DFT results

Task: estimate the r²SCAN+rVV10 result for C₁₃H₁₅NO₆ (P2₁, #4).
Answer: electrons per atom (filled shells, N 2p) 1.9 and band centre from the valence band top (filled shells, N 2p) -7.88 eV

Task: estimate the DFT (r2SCAN) result for Bi1 C1 Ti2 (P6₃/mmc, #194).
Answer: electrons per atom (filled shells, Bi 6p) 3.5 and band centre from the Fermi level (filled shells, Bi 6p) -3.80 eV

Q: What does r²SCAN+rVV10 give for Ba7 La1 Rh3 (R3m, #160)?
A: The electrons per atom (filled shells, Rh 4d) is 8.9 and the band centre from the Fermi level (filled shells, Rh 4d) is -1.91 eV.

Q: What does DFT (r2SCAN) give for Au7 In3 (P3̄c1, #165)?
A: The electrons per atom (filled shells, Au 5d) is 9.7, the band centre from the Fermi level (filled shells, Au 5d) is -4.86 eV, the electrons per atom (filled shells, In 5s) is 1.4, the band centre from the Fermi level (filled shells, In 5s) is -6.04 eV, the electrons per atom (filled shells, In 5p) is 2.3 and the band centre from the Fermi level (filled shells, In 5p) is -4.11 eV.

Q: What does DFT (r2SCAN) give for tetragonal silver(II) oxide?
A: The electrons per atom (filled shells, Ag 4d) is 9.4, the band centre from the valence band top (filled shells, Ag 4d) is -3.57 eV, the electrons per atom (filled shells, O 2p) is 5.0 and the band centre from the valence band top (filled shells, O 2p) is -3.60 eV.

Q: What does r²SCAN+rVV10 give for La2 Rh1 S1 (Cmcm, #63)?
A: The electrons per atom (filled shells, La 5d) is 2.1, the band centre from the Fermi level (filled shells, La 5d) is -2.70 eV, the electrons per atom (filled shells, La 4f) is 0.2, the band centre from the Fermi level (filled shells, La 4f) is -2.15 eV, the electrons per atom (filled shells, Rh 4d) is 8.4 and the band centre from the Fermi level (filled shells, Rh 4d) is -2.23 eV.

Task: estimate the DFT (r2SCAN) result for Hf2AuIn (P4/mmm).
Answer: electrons per atom (filled shells, In 5p) 2.4 and band centre from the Fermi level (filled shells, In 5p) -3.19 eV

Task: estimate the DFT (r2SCAN) result for BaRhAsF (P4/nmm).
Answer: electrons per atom (filled shells, Ba 5p) 5.9, band centre from the Fermi level (filled shells, Ba 5p) -13.92 eV, electrons per atom (filled shells, Rh 4d) 8.4, band centre from the Fermi level (filled shells, Rh 4d) -3.21 eV, electrons per atom (filled shells, As 4s) 1.7 and band centre from the Fermi level (filled shells, As 4s) -11.96 eV

Q: What does r²SCAN+rVV10 give for Au1 Br6 Pb2 (P2₁/c, #14)?
A: The electrons per atom (filled shells, Pb 6s) is 2.0, the band centre from the valence band top (filled shells, Pb 6s) is -7.39 eV, the electrons per atom (filled shells, Pb 6p) is 1.4, the electrons per atom (filled shells, Au 5d) is 9.5, the band centre from the valence band top (filled shells, Au 5d) is -3.57 eV and the electrons per atom (filled shells, Br 4p) is 5.4.

Q: What does DFT (r2SCAN) give for Ir5 Mg2 Si2 Sn1 (P4/mbm, #127)?
A: The electrons per atom (filled shells, Si 3p) is 2.9 and the band centre from the Fermi level (filled shells, Si 3p) is -5.29 eV.

Q: What does DFT (r2SCAN) give for B2 Ca3 Ni6 Si1 (R3̄m, #166)?
A: The electrons per atom (filled shells, Ni 3d) is 8.9, the band centre from the Fermi level (filled shells, Ni 3d) is -2.27 eV, the electrons per atom (filled shells, Si 3p) is 3.7, the band centre from the Fermi level (filled shells, Si 3p) is -3.05 eV, the electrons per atom (filled shells, B 2p) is 2.9 and the band centre from the Fermi level (filled shells, B 2p) is -4.28 eV.

Q: What does DFT (r2SCAN) give for FeNiRhZn (F-43m)?
A: The electrons per atom (filled shells, Zn 3d) is 10 and the band centre from the Fermi level (filled shells, Zn 3d) is -7.54 eV.